orthorhombic AgTlTe in Pnma by DFT (PBE) => unit-cell volume 346.2 Å³, number of atoms in the cell 12
rhombohedral Hg4ZnS5 in R3m by DFT (PBE) => unit cell volume (hexagonal axes, 30 atoms) 764.2 Å³
orthorhombic Ti2W2C3N in Fmm2 by MACE-MPA-0 (machine-learned potential) => cell volume 329.9 Å³, number of atoms in the cell 32
orthorhombic WO3 in Cmcm by MACE-MPA-0 (machine-learned potential) => cell volume 231.6 Å³, number of atoms in the cell 16
Sc6NiSi2 in P-62m by DFT (PBE) => unit-cell volume (9 atoms) 179.1 Å³
cubic Rb2TlMgF6 in Fm-3m by r²SCAN+U => cell volume (Z = 4) 660.0 Å³
orthorhombic Pb3SnSeTe2S in Pmm2 by PET-OMAD-S (machine-learned potential) => volume of the unit cell (Z = 1) 238.3 Å³
cubic GaI in Fm-3m by r²SCAN+rVV10 => unit cell volume (8 atoms) 275.0 Å³
monoclinic AgVP2S6 in P2/c by r²SCAN+rVV10 => unit cell volume (20 atoms) 409.4 Å³, volume per atom 20.47 Å³
Mg2CoCu3O6 in Pm by DFT (PBEsol) (remark: doubtful) => cell volume V (12 atoms) 116.1 Å³, volume per atom 9.673 Å³
orthorhombic Ti6NiC4 in Cmcm by r2SCAN meta-GGA => cell volume (44 atoms) 508.6 Å³
rhombohedral Sn2CGe in R3m by DFT (PBEsol) => unit-cell volume (hexagonal axes, 12 atoms) 261.3 Å³, volume per atom 21.77 Å³
Ga3AlO6 in R3 by GFN1-xTB (tight binding) => unit cell volume (hexagonal axes) 309.9 Å³, number of atoms in the cell 30, volume per atom 10.33 Å³
tetragonal MgLi2SiS4 in I-42m by PET-OMat-S (machine-learned potential) => volume of the unit cell 325.0 Å³, number of atoms in the cell 16, volume per atom 20.32 Å³
ZrTaC2 in R-3m by CHGNet 0.3.0 (machine-learned potential) => volume of the unit cell (hexagonal axes) 145.3 Å³, number of atoms in the cell 12
tetragonal Co3MnO4 in I4/mmm by r²SCAN+U => conventional cell volume (Z = 2) 159.8 Å³